First-principles data

Formula & Symmetry & Functional & Result \\
\hline
Co3InSn2 & P6/mmm & PBEsol & conventional cell volume 99.00 Å³; number of atoms in the cell 6 \\
Ag1 Al1 K1 S4 Tl1 & I-4 & PET-OMat-S (machine-learned potential) & unit cell volume (Z = 2) 431.5 Å³ \\
Al1 La2 Lu1 O6 & R3 & MACE-MPA-0 (machine-learned potential) & volume of the unit cell (hexagonal axes, Z = 3) 420.8 Å³ \\
fluorite CaF2 & - & revTPSS & volume of the conventional unit cell 163.4 Å³; number of atoms in the cell 12 \\
C1 Hf1 V1 & P3m1 & PBE & cell volume (Z = 1) 40.92 Å³; volume per atom 13.64 Å³ \\
Li1 Na1 S1 & P4/nmm & LDA & volume of the unit cell (Z = 2) 99.03 Å³ \\
Al1 O3 Y1 & R3m & rSCAN & unit-cell volume (hexagonal axes, 30 atoms) 365.3 Å³; volume per atom 12.18 Å³ \\
As2 Nb1 & C2/m & PET-OMAD-S (machine-learned potential) & unit cell volume 213.2 Å³; number of atoms in the cell 12; volume per atom 17.77 Å³ \\
Al3 Pd1 Si2 Zr3 & P-62m & r²SCAN & unit cell volume (Z = 1) 152.6 Å³; volume per atom 16.95 Å³ \\
F1 K1 & Pm-3m & r²SCAN & unit-cell volume (2 atoms) 32.12 Å³ \\
NbPBr & P-6m2 & PBE+D3(BJ) & volume of the conventional unit cell (Z = 2) 116.0 Å³ \\
Mg2 S1 Se1 & Pmc2_1 & PBEsol & cell volume 194.1 Å³; number of formula units Z 2 \\